Simulation summary

1T-PtS2 (space group P-3m1)
functional: r2SCAN+SOC
remark: The undoped crystal's own electrons and holes change the coefficient by 10 μV/K or more up to 10¹⁸ per cm³ at 600 K and up to 10¹⁹ at 900 K, and the second set's often at heavier doping and lower temperature too. Those values, of which some even have their sign reversed, hang on the gap, and on giving electrons and holes the same relaxation time. r2SCAN usually makes a gap too narrow. HSE06 gives these bands a gap of 1.30 eV
undoped Seebeck coefficient (600 K): -259 μV/K
undoped Seebeck coefficient (900 K): -175 μV/K

SrGaAsO (space group P63mc)
functional: r2SCAN+SOC
undoped Seebeck coefficient (900 K): -620 μV/K

Ba2SrGa2As4 (space group C2/m)
functional: r2SCAN+SOC
remark: The undoped crystal's own electrons and holes change the coefficient by 10 μV/K or more up to 10¹⁹ per cm³ at 300 K, up to 10²⁰ at 600 K and up to 10²⁰ at 900 K, and the second set's often at heavier doping and lower temperature too. Those values, of which some even have their sign reversed, hang on the gap, and on giving electrons and holes the same relaxation time. r2SCAN usually makes a gap too narrow. HSE06 gives these bands a gap of 0.44 eV
undoped Seebeck coefficient (300 K): -148 μV/K
undoped Seebeck coefficient (600 K): -90 μV/K
undoped Seebeck coefficient (900 K): -76 μV/K

CsAgCl3 (space group I4/mmm)
functional: HSE06+SOC
undoped Seebeck coefficient (a, 300 K): -8 μV/K
undoped Seebeck coefficient (a, 600 K): -15 μV/K
undoped Seebeck coefficient (a, 900 K): -18 μV/K
undoped Seebeck coefficient (c, 300 K): 7 μV/K
undoped Seebeck coefficient (c, 600 K): 11 μV/K
undoped Seebeck coefficient (c, 900 K): 14 μV/K

Ca4N2S (space group Cmcm)
functional: r2SCAN+SOC
undoped Seebeck coefficient (900 K): -387 μV/K

barium triselenide (BaSe3) (space group P-421m)
functional: r2SCAN+SOC
remark: The undoped crystal's own electrons and holes change the coefficient by 10 μV/K or more up to 10¹⁸ per cm³ at 900 K, and the second set's often at heavier doping and lower temperature too. Those values hang on the gap, and on giving electrons and holes the same relaxation time. r2SCAN usually makes a gap too narrow. HSE06 gives these bands a gap of 1.85 eV
undoped Seebeck coefficient (a, 900 K): -369 μV/K
undoped Seebeck coefficient (c, 900 K): -522 μV/K

PrP5 (space group P21/m)
functional: r2SCAN+SOC
remark: The undoped crystal's own electrons and holes change the coefficient by 10 μV/K or more up to 10¹⁸ per cm³ at 300 K, up to 10²⁰ at 600 K and up to 10²⁰ at 900 K, and the second set's often at heavier doping and lower temperature too. Those values, of which some even have their sign reversed, hang on the gap, and on giving electrons and holes the same relaxation time. r2SCAN usually makes a gap too narrow. In the DFT code and without spin-orbit coupling, HSE06 gives these bands a gap of 0.53 eV
undoped Seebeck coefficient (300 K): -49 μV/K
undoped Seebeck coefficient (600 K): -47 μV/K
undoped Seebeck coefficient (900 K): -50 μV/K

Tl2Au2P2Se6 (space group C2/m)
functional: HSE06+SOC
undoped Seebeck coefficient (best conducting, 900 K): -488 μV/K
undoped Seebeck coefficient (second, 900 K): -482 μV/K
undoped Seebeck coefficient (third, 900 K): -518 μV/K

iron diarsenide (FeAs2) (space group Pnnm)
functional: r2SCAN+SOC
remark: The undoped crystal's own electrons and holes change the coefficient by 10 μV/K or more up to 10¹⁹ per cm³ at 600 K and up to 10²⁰ at 900 K, and the second set's often at heavier doping and lower temperature too. Those values, of which some even have their sign reversed, hang on the gap, and on giving electrons and holes the same relaxation time. r2SCAN usually makes a gap too narrow. HSE06 gives these bands a gap of 1.29 eV
undoped Seebeck coefficient (c, 300 K): -366 μV/K
undoped Seebeck coefficient (c, 600 K): -246 μV/K
undoped Seebeck coefficient (c, 900 K): -206 μV/K

In2S3 (space group I41/amd)
functional: r2SCAN+SOC
undoped Seebeck coefficient (900 K): -667 μV/K

NdZnAsO (space group P4/nmm)
functional: r2SCAN+SOC
remark: The undoped crystal's own electrons and holes change the coefficient by 10 μV/K or more up to 10¹⁸ per cm³ at 900 K, and the second set's often at heavier doping and lower temperature too. Those values hang on the gap, and on giving electrons and holes the same relaxation time. r2SCAN usually makes a gap too narrow. In the DFT code and without spin-orbit coupling, HSE06 gives these bands a gap of 1.61 eV
undoped Seebeck coefficient (a, 600 K): -309 μV/K
undoped Seebeck coefficient (a, 900 K): -194 μV/K
undoped Seebeck coefficient (c, 600 K): -434 μV/K
undoped Seebeck coefficient (c, 900 K): -311 μV/K

antiperovskite Yb3PbO
functional: r2SCAN+SOC
remark: The undoped crystal's own electrons and holes change the coefficient by 10 μV/K or more up to 10²¹ per cm³ at 300 K, up to 10²¹ at 600 K and up to 10²¹ at 900 K, and the second set's often at heavier doping and lower temperature too. Those values, of which some even have their sign reversed, hang on the overlap, and on giving electrons and holes the same relaxation time. r2SCAN can close a real gap; The holes are so heavy that they may hop rather than move in bands, which the calculation assumes
undoped Seebeck coefficient (300 K): -65 μV/K
undoped Seebeck coefficient (600 K): -82 μV/K
undoped Seebeck coefficient (900 K): -98 μV/K

Ba2SrIn2As4 (space group C2/m)
functional: r2SCAN+SOC
remark: The undoped crystal's own electrons and holes change the coefficient by 10 μV/K or more up to 10¹⁸ per cm³ at 600 K and up to 10¹⁹ at 900 K, and the second set's often at heavier doping and lower temperature too. Those values, of which some even have their sign reversed, hang on the gap, and on giving electrons and holes the same relaxation time. r2SCAN usually makes a gap too narrow. HSE06 gives these bands a gap of 0.73 eV
undoped Seebeck coefficient (300 K): -322 μV/K
undoped Seebeck coefficient (600 K): -183 μV/K
undoped Seebeck coefficient (900 K): -139 μV/K

GaAl2Te3 (space group C2/m)
functional: r2SCAN+SOC
undoped Seebeck coefficient (best conducting, 900 K): -102 μV/K
undoped Seebeck coefficient (second, 900 K): -500 μV/K
undoped Seebeck coefficient (third, 900 K): -74 μV/K

MgHgSe2 (space group P3m1)
functional: r2SCAN+SOC
remark: The undoped crystal's own electrons and holes change the coefficient by 10 μV/K or more up to 10¹⁸ per cm³ at 600 K and up to 10¹⁹ at 900 K, and the second set's often at heavier doping and lower temperature too. Those values, of which some even have their sign reversed, hang on the gap, and on giving electrons and holes the same relaxation time. r2SCAN usually makes a gap too narrow. HSE06 gives these bands a gap of 1.03 eV
undoped Seebeck coefficient (600 K): -426 μV/K
undoped Seebeck coefficient (900 K): -285 μV/K

BaMg3Sn2 (space group C2/m)
functional: HSE06+SOC
undoped Seebeck coefficient (300 K): 14 μV/K
undoped Seebeck coefficient (600 K): 18 μV/K
undoped Seebeck coefficient (900 K): 20 μV/K

As2Te5 (space group C2/m)
functional: r2SCAN+SOC
remark: The undoped crystal's own electrons and holes change the coefficient by 10 μV/K or more up to 10²⁰ per cm³ at 300 K, up to 10²⁰ at 600 K and up to 10²¹ at 900 K, and the second set's often at heavier doping and lower temperature too. Those values, of which some even have their sign reversed, hang on the overlap, and on giving electrons and holes the same relaxation time. r2SCAN can close a real gap. HSE06 gives these bands no gap
undoped Seebeck coefficient (300 K): 14 μV/K
undoped Seebeck coefficient (600 K): -3 μV/K
undoped Seebeck coefficient (900 K): -27 μV/K

Zr2TiNi2Pd2As4 (space group Pm)
functional: r2SCAN+SOC
remark: The undoped crystal's own electrons and holes change the coefficient by 10 μV/K or more up to 10²⁰ per cm³ at 300 K, up to 10²¹ at 600 K and up to 10²¹ at 900 K, and the second set's often at heavier doping and lower temperature too. Those values, of which some even have their sign reversed, hang on the overlap, and on giving electrons and holes the same relaxation time. r2SCAN can close a real gap. HSE06 gives these bands no gap
undoped Seebeck coefficient (third, 300 K): 5 μV/K
undoped Seebeck coefficient (third, 600 K): -27 μV/K
undoped Seebeck coefficient (third, 900 K): -54 μV/K

C10H8AgN3O2 (space group P2/c)
functional: r2SCAN+SOC
remark: The undoped crystal's own electrons and holes change the coefficient by 10 μV/K or more up to 10¹⁹ per cm³ at 900 K, and the second set's often at heavier doping and lower temperature too. Those values hang on the gap, and on giving electrons and holes the same relaxation time. r2SCAN usually makes a gap too narrow. HSE06 gives these bands a gap of 2.16 eV
undoped Seebeck coefficient (600 K): 289 μV/K

Y6NiBr10 (space group P-1)
functional: r2SCAN+SOC
remark: The undoped crystal's own electrons and holes change the coefficient by 10 μV/K or more up to 10¹⁹ per cm³ at 600 K and up to 10²⁰ at 900 K, and the second set's often at heavier doping and lower temperature too. Those values, of which some even have their sign reversed, hang on the gap, and on giving electrons and holes the same relaxation time. r2SCAN usually makes a gap too narrow. HSE06 gives these bands a gap of 0.86 eV
undoped Seebeck coefficient (third, 300 K): -366 μV/K
undoped Seebeck coefficient (third, 600 K): -310 μV/K
undoped Seebeck coefficient (third, 900 K): -255 μV/K

Hg3Te2S (space group Cmc21)
functional: r2SCAN+SOC
remark: The undoped crystal's own electrons and holes change the coefficient by 10 μV/K or more up to 10¹⁹ per cm³ at 300 K, up to 10²⁰ at 600 K and up to 10²⁰ at 900 K, and the second set's often at heavier doping and lower temperature too. Those values, of which some even have their sign reversed, hang on the gap, and on giving electrons and holes the same relaxation time. r2SCAN usually makes a gap too narrow
undoped Seebeck coefficient (300 K): -82 μV/K
undoped Seebeck coefficient (600 K): -76 μV/K
undoped Seebeck coefficient (900 K): -72 μV/K

ZnGaAlTe4 (space group I-4)
functional: r2SCAN+SOC
undoped Seebeck coefficient (900 K): -48 μV/K

CdZnSe2 (space group P-4m2)
functional: r2SCAN+SOC
undoped Seebeck coefficient (900 K): -514 μV/K

SrBiO3 (space group C2/c)
functional: r2SCAN+SOC
remark: The undoped crystal's own electrons and holes change the coefficient by 10 μV/K or more up to 10¹⁸ per cm³ at 600 K and up to 10¹⁹ at 900 K, and the second set's often at heavier doping and lower temperature too. Those values, of which some even have their sign reversed, hang on the gap, and on giving electrons and holes the same relaxation time. r2SCAN usually makes a gap too narrow. HSE06 gives these bands a gap of 1.29 eV
undoped Seebeck coefficient (600 K): -317 μV/K
undoped Seebeck coefficient (900 K): -235 μV/K

TaRhGe (space group Pnma)
functional: r2SCAN+SOC
remark: The undoped crystal's own electrons and holes change the coefficient by 10 μV/K or more up to 10²¹ per cm³ at 300 K, up to 10²¹ at 600 K and up to 10²¹ at 900 K, and the second set's often at heavier doping and lower temperature too. Those values hang on the overlap, and on giving electrons and holes the same relaxation time. HSE06 gives these bands no gap
undoped Seebeck coefficient (300 K): 19 μV/K
undoped Seebeck coefficient (600 K): 11 μV/K
undoped Seebeck coefficient (900 K): 4 μV/K

hafnium disulfide (HfS2) (space group P21/m)
functional: r2SCAN+SOC
undoped Seebeck coefficient (best conducting, 900 K): -537 μV/K
undoped Seebeck coefficient (second, 900 K): 305 μV/K
undoped Seebeck coefficient (third, 900 K): 49 μV/K

Ba4AgSb3O12 (space group Im-3m)
functional: r2SCAN+SOC
remark: The undoped crystal's own electrons and holes change the coefficient by 10 μV/K or more up to 10¹⁹ per cm³ at 600 K and up to 10²⁰ at 900 K, and the second set's often at heavier doping and lower temperature too. Those values, of which some even have their sign reversed, hang on the gap, and on giving electrons and holes the same relaxation time. r2SCAN usually makes a gap too narrow. HSE06 gives these bands a gap of 1.23 eV
undoped Seebeck coefficient (300 K): -468 μV/K
undoped Seebeck coefficient (600 K): -254 μV/K
undoped Seebeck coefficient (900 K): -189 μV/K

CdIn2GeAs4 (space group I-42m)
functional: r2SCAN+SOC
remark: The undoped crystal's own electrons and holes change the coefficient by 10 μV/K or more up to 10¹⁸ per cm³ at 300 K, up to 10¹⁹ at 600 K and up to 10¹⁹ at 900 K, and the second set's often at heavier doping and lower temperature too. Those values, of which some even have their sign reversed, hang on the gap, and on giving electrons and holes the same relaxation time. r2SCAN usually makes a gap too narrow. HSE06 gives these bands a gap of 0.44 eV
undoped Seebeck coefficient (300 K): -145 μV/K
undoped Seebeck coefficient (600 K): -98 μV/K
undoped Seebeck coefficient (900 K): -80 μV/K

indium(III) selenide (In2Se3) (space group Imm2)
functional: HSE06+SOC
undoped Seebeck coefficient (a, 600 K): -334 μV/K
undoped Seebeck coefficient (a, 900 K): -210 μV/K
undoped Seebeck coefficient (b, 600 K): -976 μV/K
undoped Seebeck coefficient (b, 900 K): -672 μV/K
undoped Seebeck coefficient (c, 600 K): -794 μV/K
undoped Seebeck coefficient (c, 900 K): -549 μV/K

cobalt phosphoselenide (CoPSe) (space group Pbca)
functional: r2SCAN+SOC
remark: The undoped crystal's own electrons and holes change the coefficient by 10 μV/K or more up to 10¹⁹ per cm³ at 900 K, and the second set's often at heavier doping and lower temperature too. Those values hang on the gap, and on giving electrons and holes the same relaxation time. r2SCAN usually makes a gap too narrow
undoped Seebeck coefficient (600 K): 156 μV/K

Sb3AsTe6 (space group P21/m)
functional: r2SCAN+SOC
remark: The undoped crystal's own electrons and holes change the coefficient by 10 μV/K or more up to 10¹⁹ per cm³ at 300 K, up to 10²⁰ at 600 K and up to 10²⁰ at 900 K, and the second set's often at heavier doping and lower temperature too. Those values, of which some even have their sign reversed, hang on the gap, and on giving electrons and holes the same relaxation time. r2SCAN usually makes a gap too narrow. HSE06 gives these bands a gap of 0.28 eV
undoped Seebeck coefficient (best conducting, 300 K): -194 μV/K
undoped Seebeck coefficient (best conducting, 600 K): -122 μV/K
undoped Seebeck coefficient (best conducting, 900 K): -91 μV/K
undoped Seebeck coefficient (second, 300 K): -169 μV/K
undoped Seebeck coefficient (second, 600 K): -122 μV/K
undoped Seebeck coefficient (second, 900 K): -105 μV/K

CuGeIrS4 (space group Imma)
functional: r2SCAN+SOC
remark: The undoped crystal's own electrons and holes change the coefficient by 10 μV/K or more up to 10¹⁹ per cm³ at 900 K, and the second set's often at heavier doping and lower temperature too. Those values, of which some even have their sign reversed, hang on the gap, and on giving electrons and holes the same relaxation time. r2SCAN usually makes a gap too narrow. HSE06 gives these bands a gap of 1.37 eV
undoped Seebeck coefficient (a, 600 K): -585 μV/K
undoped Seebeck coefficient (a, 900 K): -419 μV/K
undoped Seebeck coefficient (b, 600 K): 213 μV/K
undoped Seebeck coefficient (b, 900 K): 26 μV/K
undoped Seebeck coefficient (c, 600 K): -440 μV/K
undoped Seebeck coefficient (c, 900 K): -348 μV/K